YPtSiGe in C2/m; MACE-MPA-0 (machine-learned potential); volume per atom: 19.3 Å³ per atom